[r2SCAN+rVV10] ordered Rb1.5K0.5NaBi (space group P3m1, no. 156), for T = 300 K: frequency below which phonons contribute 50% of κL = 24 cm⁻¹, frequency below which phonons contribute 90% of κL = 50 cm⁻¹